First-principles data

Q: What does PBEsol+DMFT give for tetragonal LaCoPb (P4/nmm, no. 129)?
A: The Sommerfeld parameter γ is 31.38 mJ/(mol K²).

Q: What does PBEsol+DMFT give for tetragonal RuCu8 (I4/mmm, no. 139)?
A: The Sommerfeld parameter γ is 17.352 mJ/(mol K²).

Q: What does PBEsol+DMFT give for Ni2AgS4 (P2/m)?
A: The Sommerfeld parameter γ is 4.011 mJ/(mol K²).

Q: What does PBEsol+DMFT give for Pd3NiSe8 (C2/m)?
A: The Sommerfeld parameter γ is 12.79 mJ/(mol K²).

Q: What does PBEsol+DMFT give for Z-phase TaCrN (P4/nmm) (-1.5% biaxial strain in the (001) plane)?
A: The Sommerfeld parameter γ is 2.415 mJ/(mol K²).

Task: estimate the PBEsol+DMFT result for tetragonal MnGaSi (I4/mmm, no. 139) (+1% biaxial strain in the (001) plane).
Answer: Sommerfeld parameter γ 5.661 mJ/(mol K²)

Q: What does PBEsol+DMFT give for the (110) surface of ScTi4In5 (P4/mmm) (8.5 Å film)?
A: The Sommerfeld parameter γ is 52.51 mJ/(mol K²).

Task: estimate the PBEsol+DMFT result for cubic NbLiCu4 (F-43m, no. 216).
Answer: Sommerfeld parameter γ 10.710 mJ/(mol K²)

Q: What does PBEsol+DMFT give for tetragonal MgTi2Pt2 (P4/mbm, no. 127)?
A: The Sommerfeld parameter γ is 7.255 mJ/(mol K²).

Q: What does PBEsol+DMFT give for tetragonal Nb2Ga (I4/mmm, no. 139)?
A: The Sommerfeld parameter γ is 8.637 mJ/(mol K²).

Q: What does PBEsol+DMFT give for orthorhombic Co5Al2In (Cmmm, no. 65)?
A: The Sommerfeld parameter γ is 113.12 mJ/(mol K²).

Q: What does PBEsol+DMFT give for rhombohedral Ti3VTe8 (R-3m, no. 166)?
A: The Sommerfeld parameter γ is 40.00 mJ/(mol K²).